Task: estimate the PBEsol+U result for TiGeO₄ (F4̄3m, cubic) (remark: doubtful: the cell and its end members may not have kept one structure).
Answer: formation energy referenced to the Fd3̄m phases of TiO₂ and GeO₂ -57.70 meV atom⁻¹